Calculated properties

(100) Na2CuV2O4F6·2H2O surface (#14), top layer F, then Na
functional: DFT (r2SCAN)
specific surface energy: 0.45 J/m2

dioxovanadium(V) chloride (VO2Cl) (#62), (100) facet
functional: r2SCAN+rVV10
specific surface energy: 0.10 J/m2

(100) Ni3Zn4Mg24SrO32 surface (#139)
functional: r2SCAN+U
specific surface energy: 1.47 J/m2

RuRh3 (P63/mmc), (0001) surface, 8.6 Å film
functional: r2SCAN+SOC
specific surface energy: 2.33 J/m2

Zr4ZnSi (P4/mcc), (100) surface
functional: DFT (r2SCAN)
specific surface energy: 1.84 J/m2

bismuth gallium oxide (BiGaO3) (#161), (01-12) facet
functional: DFT (r2SCAN)
specific surface energy: 0.75 J/m2

scandium niobate (ScNbO4) (#14), (11-1) facet
functional: DFT (r2SCAN)
specific surface energy: 0.71 J/m2

(0001) intermetallic PtCu3 surface (#194), 8.4 Å film
functional: r2SCAN+SOC
specific surface energy: 1.60 J/m2

TbNiGe2 (Cmcm), (110) surface, no spin
functional: DFT (r2SCAN)
specific surface energy: 1.21 J/m2

(-112) ordered GeSe0.75S0.25 surface (#2), top layer 2 Se, then Se
functional: r2SCAN+rVV10
specific surface energy: 0.38 J/m2

Cu2O (C2/m), (60-1) surface
functional: r2SCAN+U+rVV10
remark: may be polar
specific surface energy: 1.13 J/m2

scandium carbide (Sc3C4) (#87), (100) facet
functional: DFT (r2SCAN)
specific surface energy: 1.80 J/m2

(100) Zr10Lu12GeSiO42 surface (#8)
functional: DFT (r2SCAN)
specific surface energy: 1.33 J/m2

(100) RbCsBr2F2 surface (#107), 4.2 Å film
functional: DFT (PBEsol)
specific surface energy: 0.19 J/m2

(10-10) NiAs-type BiRh surface, top layer Bi, then 2 Rh
functional: DFT (r2SCAN)
specific surface energy: 0.84 J/m2

barium tin niobium oxide (BaSnNb2O8) (#12), (110) facet, 10.0 Å film
functional: hybrid DFT (HSE06)
specific surface energy: 0.72 J/m2